Computed values

| Formula | Space group | Case | Method | Result |
|---|---|---|---|---|
| plumboselite (Pb3O2(SeO3)) | - | p-type conduction | r²SCAN + SOC | thermoelectric power at 900 K and a carrier density of 1e+18 cm⁻³ 757 uV/K; thermoelectric power at 900 K and a carrier density of 1e+19 cm⁻³ 558 uV/K; thermoelectric power at 900 K and a carrier density of 1e+20 cm⁻³ 361 uV/K; thermoelectric power at 900 K and a carrier density of 1e+21 cm⁻³ 168 uV/K |
| hcp hafnium | P6_3/mmc, no. 194 | - | r²SCAN | ΔEf 0.0 eV atom⁻¹ |
| Ta3V2W4 | P-3m1, no. 164 | - | r²SCAN | ⟨q_Bader⟩(Ta) 0.42 e; ⟨q_Bader⟩(V) 0.82 e; ⟨q_Bader⟩(W) -0.72 e |
| Ta4RhIr3 | Pmmm | - | r²SCAN | density of states at the Fermi level with spin-orbit coupling 0.72 per eV per atom; binding energy per atom relative to free atoms (SOC included) 7.43 eV atom⁻¹ |